[HSE06] stannite SnMnCu₂S₄: bandgap calculated with the HSE06 hybrid functional = 1.34 eV [expt.: band gap 1.59 eV (stannite, direct)]
[HSE06] cobalt manganese oxide (CoMnO₃) [C2/m, #12]: bandgap calculated with the HSE06 hybrid functional = 0.68 eV
[HSE06] MnBaSi₂O₆ [P2₁, #4]: bandgap calculated with the HSE06 hybrid functional = 4.32 eV
[HSE06] MnPbSbO₆ [P312, #149]: bandgap calculated with the HSE06 hybrid functional = 0.00 eV